## BaAgSn3 [I4mm]
r2SCAN meta-GGA results
unit cell volume (10 atoms): 290.4 Å³